First-principles data

Task: estimate the r2SCAN+rVV10 result for Cs2Rb3Na2Ag8V5O20 in I-42m.
Answer: DOS effective mass of electrons m_de 1.67 mₑ, DOS effective mass m_d* for holes 2.92 mₑ, minimum energy separation to the next conduction band for states near the CBM 0.00 eV, smallest principal value of the conduction-band effective mass tensor 1.09 mₑ, electron effective mass in the heaviest direction 9.04 mₑ and energy separation between the CBM and the opposite-spin conduction band edge 0.00 eV